DFT results

[r2SCAN meta-GGA] LaTeO4F (C2/m): isochoric specific heat at 298 K = 0.400 J/(g K)
[SG4] cubic platinum zinc antimonide Pt6ZnSb (Fm-3m): bulk modulus = 241 GPa
[r2SCAN meta-GGA] cubic rubidium sodium chromium hydride Rb2NaCrH6 (Fm-3m): largest spin moment within a sphere = 2.22 μB
[r2SCAN meta-GGA] tetragonal calcium nickel gold silicide CaNiAuSi2 (I-4m2): elastic constant (C11) = 181 GPa, elastic constant (C12) = 56.0 GPa, elastic constant (C13) = 85.5 GPa, elastic constant (C33) = 198 GPa, elastic constant (C44) = 56.3 GPa, elastic constant (C66) = 30.4 GPa
[r2SCAN+rVV10] amorphous Ta91Hf9 oxide (remark: a learned potential made the glass): density = 7.70 g/cm³
[r2SCAN meta-GGA] tetragonal strontium rhodium platinum antimonide Sr2RhPt3Sb4 (P-4m2): electrons per atom (filled shells, Rh 4d) = 8.6, band centre from the Fermi level (filled shells, Rh 4d) = -2.20 eV, electrons per atom (filled shells, Pt 5d) = 9.2, band centre from the Fermi level (filled shells, Pt 5d) = -3.73 eV, electrons per atom (filled shells, Sb 5s) = 1.7, band centre from the Fermi level (filled shells, Sb 5s) = -10.03 eV
[HSE06 hybrid DFT] tetragonal intermetallic CaCu2Zn2 (I4/mmm): lowest optical phonon at the zone centre (negative if imaginary) = 82.58 cm⁻¹
[r2SCAN+U+rVV10 shifted to the HSE06 gap] trigonal cesium silver chromium chloride Cs2AgCrCl6 (P-3m1): refractive index at 589 nm (across c) = 1.84, refractive index at 589 nm (along c) = 1.88
[r2SCAN meta-GGA] orthorhombic calcium oxide CaO3 (Aea2): electronic permittivity = 3.01, ionic permittivity = 5.79, refractive index = 1.73, birefringence = 0.072, reflectance below the gap = 0.072, electronic polarisability = 4.61 Å³ per formula unit
[optB88-vdW+U] orthorhombic Fe5BrO8 (Pmm2), large pair separation: density of states within about 0.4 eV of the Fermi level = 0.280 states/eV per atom, spin polarisation near the Fermi level = 38.46 %, net spin moment of the cell = 47.6 μB, largest spin moment on one atom = 4.277 μB
[r2SCAN meta-GGA] monoclinic BaGa2Ge2O8 (C2/c): electrons per atom (filled shells, Ge 4s) = 0.5, band centre from the valence band top (filled shells, Ge 4s) = -6.48 eV, electrons per atom (filled shells, Ge 4p) = 1.0, band centre from the valence band top (filled shells, Ge 4p) = -3.24 eV, electrons per atom (filled shells, O 2p) = 5.0, band centre from the valence band top (filled shells, O 2p) = -1.64 eV
[r2SCAN+U] triclinic CoCm2(SO4)2(TeO3)2 (P-1): nearest neighbours (S–O) = 1.47 Å, nearest neighbours (Te–O) = 1.88 Å, nearest neighbours (Co–O) = 2.07 Å, nearest neighbours (Cm–O) = 2.35 Å
[r2SCAN meta-GGA] Ag2In (I4/mmm): reflectance (450 nm) = 68 %, reflectance (550 nm) = 68 %, reflectance (633 nm) = 70 %, reflectance (650 nm) = 71 %
[HSE06 hybrid DFT] orthorhombic LaTaN2O (Fmmm), ε_[100] = -1.5%, uniaxial (remark: doubtful): mean electron effective mass = 0.29 electron masses
[r2SCAN meta-GGA] Si5C3SnGe (Cm): formation energy = 0.18 eV per atom
[r2SCAN meta-GGA] trigonal intermetallic TiW2 (P-3m1): sizes of spin moments (with spin-orbit coupling, Ti) = 0.32 μB